Task: estimate the r2SCAN+U result for rhombohedral lanthanum cobalt manganese oxide.
Answer: distance between the nearest manganese and oxygen atoms 1.91 Å, distance between the nearest cobalt and oxygen atoms 2.05 Å and distance between the nearest lanthanum and oxygen atoms 2.42 Å